Computed values

At the r2SCAN+rVV10 with HSE06 band edges level, an orthorhombic AlInN2 (100) [wurtzite (11-20)]/cubic Cu3TaTe4 (110) junction shows an E_v(AlInN2) - E_v(Cu3TaTe4) of -1.11 eV and an E_c(AlInN2) - E_c(Cu3TaTe4) of -0.23 eV.
According to HSE06+SOC, electrons in CaMgSn (#62) has a peak thermoelectric power factor per relaxation time at 600 K for a thermopower magnitude of 100 μV/K or more of 34 ×10¹⁰ W/(m K² s).
According to r²SCAN, barytocalcite BaCa(CO3)2 (T/K = 300) has a median group speed of heat-conducting phonon modes of 2.4 km s⁻¹ and a median heat-carrier lifetime of 4.0 ps.
At the r²SCAN level, Y2ScPd3 (P-3m1) shows a ρ × λ (worst axis) of 11.7 ×10⁻¹⁶ Ω m².
According to HSE06, NZP-type CaZr4(PO4)6 has a calculated E_gap of 6.2 eV.
According to G0W0+BSE, LiSc2TaO6 (#146) ((0001) plane strained biaxially by +0.75%) has a binding energy of the lowest zero-momentum exciton of 1.139 eV, an energy of the lowest optically active exciton of 5.250 eV and an index of refraction at 589 nm (excitons included) of 2.113.
At the r²SCAN level, VPd4Al (#123) shows an elastic stiffness constant C11 of 271 GPa, an elastic stiffness constant C12 of 89.3 GPa, an elastic stiffness constant C13 of 144 GPa, an elastic stiffness constant C33 of 223 GPa, an elastic stiffness constant C44 of 86.4 GPa and an elastic stiffness constant C66 of 43.0 GPa.
According to r²SCAN, Ca3Ni6PtC2 (#166) has a σ_abs/V for a small spherical nanoparticle in water at λ = 400–700 nm of 19 μm²/μm³ and a σ_abs/V for a small spherical nanoparticle in water at λ = 700–1350 nm of 5.5 μm²/μm³.